Computed values

formula, space group, system, theory, result
Al₂GaAs₂Sb, I4̄m2, -, PET-MAD-S 1.6 (machine-learned potential), polycrystalline shear modulus in the Voigt-Reuss-Hill approximation 34.89 GPa; E_VRH 87.94 GPa; elastic stiffness coefficient c11 113.2 GPa; elastic stiffness coefficient c12 24.20 GPa; elastic stiffness coefficient c13 45.32 GPa; elastic stiffness coefficient c33 93.91 GPa
Zr2PdAu, P4/mmm, "Cu substituting for Au, 1 in 8", HSE06, "near-Fermi-level density of states (DOS, window half-width ≈ 0.4 eV) 0.839 states/eV per atom"
RuCrTi₂N₄, P6̄m2, -, HSE06, average volume per atom 9.1 Å3/atom
scandium tellurite, P2₁/c, -, r2SCAN, m_e* at 11° from the ab-plane normal 2.2 m_e; m_e* at 11° from a 3.9 m_e